Simulation summary

## scheelite-type silver perrhenate
r2SCAN meta-GGA results
calculated direct band gap with SOC: 2.47 eV